compound  symmetry  theory  current polarization (j_↑ − j_↓)/(j_↑ + j_↓) [%]  smallest principal value of the plasma frequency tensor [eV]  ωp (maximum over directions) [eV]  resistivity–mean free path product [10⁻¹⁶ Ω m²]  ρλ along the best axis [10⁻¹⁶ Ω m²]  ρ0λ along the worst transport axis [10⁻¹⁶ Ω m²]
cubic RhCo₃N  Pm3̄m  r2SCAN  -38  4.25  4.25  8.3  8.3  8.3
cubic GaMnH₃  Pm3̄m  r2SCAN  3  6.01  6.01  11.4  11.4  11.4